Simulation summary

iron(III) tantalate (FeTaO$_{4}$) [I4$_{1}$md, no. 109] by r²SCAN+U => magnetic moment 0.00 μB/formula unit
VPt$_{3}$Se$_{8}$ [P2/m, no. 10] by DFT (LDA) (remark: another spin order may be lower) => magnetic moment 1.43 μB/formula unit